Simulation summary

cubic ordered Cd₀.₂₅Zn₀.₇₅Te in P4̄3m, #215 was studied in TPSSh, where its atomic volume equals 30 Å³/atom.